Simulation summary

TaVSn [Imma] by DFT (LDA) -> volume per atom 16.8 Å³ per atom
LiAg4F5 [I4/m] by r²SCAN+D3(BJ)-ATM -> ΔEf -1.54 eV/atom
AlSnF5 [Immm] by DFT (r2SCAN) -> electron effective mass m* 0.80 mₑ
Ba7Zr(BO3)6 [R-3], missing O atom, site 18f at 0.04 0.87 0.17, in the growth that favours it most by r²SCAN with HSE06 band edges -> defect formation enthalpy with the Fermi energy at midgap 1.22 eV
P63/mmc C(0001) on Ibam Ba2ZnBi2(110) by r²SCAN+rVV10 with HSE06 band edges (remark: this method failed a lab check: a barrier's change between two metals on one substrate) -> n-type SBH 0.53 eV, p-type SBH -0.49 eV
amorphous Ge5Te52Se43 by r²SCAN+rVV10 (remark: a learned potential made the glass; this method failed its lab check; its conductivities tend to be low) -> harmonic Allen-Feldman heat conductivity at room temperature 0.132 W/m·K, 300 K thermal diffusivity 0.110 mm²/s
Sr2Zn3GaGe4 [P-4m2] by DFT (r2SCAN) -> ε′(633 nm) 8.4, Im(ε) at 633 nm 23
NiO (nickel(II) oxide) [I4/m] by BLYP -> density of states within about 0.2 eV of the Fermi energy 0.893 states/eV per atom
Ti9In3C2 [P-3m1] by DFT (r2SCAN) -> density of states at the Fermi level 0.69 per eV per atom
chalcopyrite copper aluminum ditelluride by derived from HSE06, and from the study of doping limits (r²SCAN+rVV10, against HSE06's band edges) -> width of the Fermi-level window between the doping limits 1.16 eV
HfZrV10 [C2/m], +1.6% biaxial strain in the (001) plane by hybrid DFT (HSE06) (remark: doubtful) -> strain energy per atom 5.033 meV atom⁻¹
Cs3Ca4F12 [Im-3m] by DFT (r2SCAN) -> partial DOS of Ca 3d states at EF per eV and Ca atom 0.012, partial DOS of F 2p states at EF per eV and F atom 1.34
Rb2FePu3O12 [C2/m] by r²SCAN+U -> width of the fully spin-polarized energy window below the VBM 0.41 eV, conduction band edge splitting ΔEc between spin channels 0.35 eV
Ag(BF4)F2 [C2/m] by r²SCAN+rVV10 -> magnetization M 0.00 μB/atom
Ti2Pd2AlSb [I-42d], N atom occupying a Sb lattice site by r²SCAN with HSE06 band edges (remark: further charges may be stable) -> unpaired-electron count n_unp at a net charge of 0 0.00, unpaired-electron count n_unp at a net charge of -1 1
Nb7Zn6 [R-3m] by DFT (r2SCAN) -> mean E_vac for a set of vacancies 1.63 eV